Computed values

We ran GGA-PBEsol on Fe5 Ge1 Si2 (I4/mmm) and found that its formation energy per atom is -0.35 eV atom⁻¹.
We ran MACE-MPA-0 (machine-learned potential) on NaMgIrH6 (F-43m) and found that its formation energy per atom is -0.44 eV atom⁻¹.
When Sr4LaMn5O13 (Pm) is calculated with r2SCAN+U, the formation energy per atom is -2.70 eV atom⁻¹.
We ran SevenNet-l3i5+D3(BJ) (machine-learned potential) on C18H16O2 (P2_1/c) (remark: doubtful: it relaxed to a cell whose proportions differ from the given one's by over 8%) and found that its formation energy per atom is -0.11 eV atom⁻¹.
When GdAl22O34 (P-1) is calculated with r²SCAN, the formation energy per atom is -3.25 eV atom⁻¹.
We ran LAK on Ir1 La1 O6 Sb1 (P312) (remark: doubtful: it includes the strain energy of another functional's geometry) and found that its formation energy per atom is -2.13 eV atom⁻¹.
When Br6 Cs1 Cu1 Te1 (C2) is calculated with r2SCAN+rVV10, the formation energy per atom is -0.73 eV atom⁻¹.
We ran r²SCAN on Co1 Ir1 V2 (P4/mmm) and found that its formation energy per atom is -0.31 eV atom⁻¹.
When As4 Br1 La5 (I4/m) is calculated with r2SCAN+rVV10, the formation energy per atom is -1.86 eV atom⁻¹.
When Ca1 Cd1 P4 Si2 (I-4) is calculated with r2SCAN+rVV10, the formation energy per atom is -0.47 eV atom⁻¹.
We ran HSE on Au1 Bi1 Ge1 (P3m1) and found that its formation energy per atom is 0.14 eV atom⁻¹.
We ran HSE on B1 Ga1 Mg1 S1 Se2 Te1 (P1) and found that its formation energy per atom is -0.64 eV atom⁻¹.
We ran SevenNet-l3i5+D3(BJ) (machine-learned potential) on In1 Na1 O4 Si1 (I-4) and found that its formation energy per atom is -2.13 eV atom⁻¹.
When Bi4 Sc5 Se1 (R-3m) is calculated with r2SCAN+rVV10, the formation energy per atom is -1.03 eV atom⁻¹.
We ran GGA-PBEsol on V3Ta2Al (P4/mmm) and found that its formation energy per atom is -0.07 eV atom⁻¹.
We ran HSE on Pb1 Pt4 Si3 Ti4 (I-42m) (remark: doubtful: it includes the strain energy of another functional's geometry) and found that its formation energy per atom is -0.98 eV atom⁻¹.
We ran r2SCAN+U on F7 K1 Ni2 Rb2 (I4/mmm) and found that its formation energy per atom is -2.71 eV atom⁻¹.
When In5 Pd1 (P4/mmm) is calculated with HSE, the formation energy per atom is -0.25 eV atom⁻¹.
When As1 Ga1 Se2 Y4 (P2/m) is calculated with r²SCAN, the formation energy per atom is -1.68 eV atom⁻¹.
We ran r2SCAN+rVV10 on Ag1 Cs1 Te1 (P-6m2) and found that its formation energy per atom is -0.77 eV atom⁻¹.
When Mg4 S1 Se6 Sn4 Te1 (Cm) is calculated with MACE-MPA-0 (machine-learned potential), the formation energy per atom is -0.78 eV atom⁻¹.
When K2 Pa1 Sr1 Te4 (P2/m) is calculated with r2SCAN+rVV10, the formation energy per atom is -1.44 eV atom⁻¹.
When Pb2UP2O10 (C2/m) is calculated with revTPSS (remark: doubtful: it includes the strain energy of another functional's geometry), the formation energy per atom is -2.20 eV atom⁻¹.
When Fe6 Ga6 Hf1 (Immm) is calculated with r²SCAN, the formation energy per atom is -0.25 eV atom⁻¹.